compound, space group, case, functional, remark, result, measured
Au3Sr3Zn8, "C2/m, No. 12", -, r2SCAN, -, permittivity at 633 nm (ε1) -14; permittivity at 633 nm (ε2) 16, -
GdS3Y, "Pnma, No. 62", -, r2SCAN, -, mean Bader basin volume (Gd) 16.3 Å³; mean Bader basin volume (Y) 14.3 Å³; mean Bader basin volume (S) 26.4 Å³, -
HZO, "Pc, No. 7", "lanthanum on the hafnium site adjacent to scandium on the hafnium site, modeled as an ordered alloy", PBE0, the host may rearrange around La_Hf–Sc_Hf(0), transition level above valence band (0/-2) 1.69 eV, -
HgSe2Zn, "I-42d, No. 122", "aluminum on the zinc site, Δμ at the growth limit of lowest defect ΔHf", r2SCAN+rVV10 with HSE06 band edges, further charges may be stable, formation energy with Fermi level at valence band top (charge +1) -0.85 eV; formation energy with Fermi level at valence band top (charge 0) 0.15 eV, -
FeLuO4Zn, "R3m, No. 160", -, HSE06, -, largest atomic moment 3.91 μB; magnetisation 0.00 T; lead of parallel spins over the best other order -163 meV per magnetic atom, -
B2MoTi, "Amm2, No. 38", -, r2SCAN, -, density 6.70 g/cm³; energy above competing phases -16 meV/atom; cohesive energy 6.54 eV/atom; states at Fermi level 0.17 per eV per atom, -
Sn4TeSe3, Pm, -, HSE06, -, calculated band gap 0.86 eV, -
RbS3SiTl, "C2/m, No. 12", -, HSE06, -, calculated band gap 3.13 eV, -
hafnium germanate, "Pmmn, No. 59", -, r2SCAN, -, mean electron mass 0.31 electron masses, -
senarmontite (antimony trioxide), -, -, HSE06, -, calculated band gap 4.14 eV, band gap = 4.2 eV (senarmontite)
FePSr, "P4/nmm, No. 129", -, r2SCAN+rVV10, -, shear modulus 27.5 GPa; Young's modulus 66.8 GPa; Poisson ratio 0.22; density 4.27 g/cm³; hydrostatic bulk modulus 36.7 GPa; universal anisotropy index 1.6, -
BaPd3Zn2, "P6/mmm, No. 191", -, r2SCAN, -, field gradient Vzz (Ba) 9.98 ×10²¹ V/m²; field gradient's asymmetry (Ba) 0.00; quadrupole coupling size (Ba) 56.9 MHz; highest NQR line (Ba) 28.5 MHz; field gradient Vzz (Pd) -10.9 ×10²¹ V/m²; field gradient's asymmetry (Pd) 0.11, -
Br4CoLiNa, "I-4, No. 82", -, HSE06, -, sizes of the largest moments within atomic spheres (Co) 2.63 μB, -
Ba3F3N, "P21/m, No. 11", -, r2SCAN, -, hole mass (along b) 1.9 m_e; hole mass (along a) 7.9 m_e, -
CrCoRu2, P4/mmm, -, r2SCAN, -, magnetisation 0.094 T; spin polarisation at Fermi level -11 %, -
GeMn6V, "P4/mmm, No. 123", -, r2SCAN, -, interband ε2 (3 eV) 13; interband ε2 (5 eV) 11, -